DFT results

We ran r²SCAN on the Eu-Pt-Cu compound EuPt3Cu2 in P6/mmm and found that its total spin moment per formula unit is 6.79 μB.